{"compound": "Pt₅B₂", "space_group": "No. 15", "method": "DFT (r2SCAN)", "unscreened Drude plasma frequency ħω_p [eV]": 3.64, "minimum unscreened ħω_p over polarizations [eV]": 3.30, "position of the lowest plasmon resonance [eV]": 22.80, "plasmonic FOM (−Re ε/Im ε) at 633 nm": 0.24, "αs (opaque sample) [%]": 39, "T_vis of a 10 nm film [%]": 26}
{"compound": "Cs₂FeCl₄", "space_group": "No. 139", "method": "r2SCAN+U+rVV10", "11 component of the elastic stiffness tensor in Voigt notation [GPa]": 42.6, "12 component of the elastic stiffness tensor in Voigt notation [GPa]": 12.9, "13 component of the elastic stiffness tensor in Voigt notation [GPa]": 13.0, "33 component of the elastic stiffness tensor in Voigt notation [GPa]": 46.3, "44 component of the elastic stiffness tensor in Voigt notation [GPa]": 2.3, "66 component of the elastic stiffness tensor in Voigt notation [GPa]": 16.4}
{"compound": "Sc₄NiPt₃Cu₄Sn₄", "space_group": "No. 215", "system": "biaxial ε∥ = +2%, (001) plane", "method": "DFT (r2SCAN)", "mean density of states in a window of roughly ±0.4 eV centred on EF [states/eV per atom]": 0.329, "avg. in-plane stress (+ = tension) [GPa]": 0.880}
{"compound": "MgZn4O5", "space_group": "P3m1", "method": "DFT (r2SCAN)", "max. longitudinal piezo coefficient e [C/m²]": 1.37, "maximum longitudinal piezoelectric coefficient d33* [pC/N]": 13.2, "maximum shear piezoelectric coefficient d [pC/N]": 17.5, "magnitude of dh [pC/N]": 0.9, "largest longitudinal piezoelectric voltage constant [mV m/N]": 129, "maximum thickness-mode electromechanical coupling coefficient k_t² [%]": 10.7}
{"compound": "cubic GaSb (110) grown on tetragonal CdZnTe₂ (100) [zincblende (110)], coincidence cell 3", "method": "r2SCAN+rVV10 with dielectric-dependent hybrid r2SCAN band edges", "remark": "this method missed its lab check", "VBM of GaSb relative to CdZnTe₂ [eV]": 0.87, "CBM of GaSb relative to CdZnTe₂ [eV]": -0.37}
{"compound": "PtCu₄Zn₅", "space_group": "No. 123", "method": "DFT (r2SCAN)", "bulk elastic modulus [GPa]": 145}
{"compound": "Zr₂MnFe₃", "space_group": "No. 194", "method": "DFT (r2SCAN)", "volume-normalized absorption cross section of a small nanosphere in water (400–700 nm) [μm²/μm³]": 12, "volume-normalized absorption cross section of a small nanosphere in water (700–1350 nm) [μm²/μm³]": 3.8}
{"compound": "Ca₃CdO₄", "space_group": "No. 47", "method": "DFT (PBEsol)", "theoretical bandgap energy [eV]": 2.19}